DFT results

| formula | space group | case | method | remark | result |
|---|---|---|---|---|---|
| amorphous Si80Ba20 oxide | - | - | r2SCAN with HSE06's shift | a learned potential made the glass | computed Tauc band gap 6.37 eV; RI at 633 nm 1.545 |
| GeMg2N4Sn | Pmn21 | (010) surface plane, Mg2N2 termination above SnGeN | r2SCAN | - | computed forbidden gap width at the crystal surface 1.78 eV |
| AuBi4Pd | I4/mcm | - | r2SCAN+rVV10 | - | DOS at E_F with SOC 0.40 per eV per atom |
| CuC3H6S3I | P-1 | - | r2SCAN+rVV10 | - | energy above the convex hull 90 meV/atom; E_coh per atom 3.81 eV atom⁻¹; mass per unit volume 2.67 g/cm^3; SOC-corrected formation energy -0.092 eV atom⁻¹ |